DFT results

We ran r2SCAN on orthorhombic Y2RhIrAl (No. 44) and found that its ħω_ph at 50% of cumulative ρ(77 K) is 12 meV.
We ran r2SCAN on cubic TiMnCoGe (No. 216) and found that its Froehlich coupling parameter of the electron polaron is 0.377, its binding energy of the electron polaron is 17 meV, its electron polaron effective mass is 2.5 m0, its αh is 0.168, its polaronic binding energy of a hole is 7.6 meV and its hole-polaron mass m_pol is 0.52 m0.